Simulation summary

BEEF-vdW predicts that RbNaAl₂Si₂ (space group P4mm, tetragonal) has a conventional cell volume of 153.6 Å³ and a number of atoms in the cell of 6.
r²SCAN predicts that ZrCoGa₂ (space group I4mm, tetragonal) has a unit cell volume (Z = 20) of 1211 Å³.
r²SCAN gives Sc₈As₃SeS₄ (space group R-3m, rhombohedral) a unit cell volume (hexagonal axes) of 915.8 Å³ and a number of atoms in the cell of 48.
r²SCAN predicts that PbHfO₄ (space group Pnc2, orthorhombic) has a unit cell volume of 155.3 Å³, a number of atoms in the cell of 12 and a volume per atom of 12.94 Å³.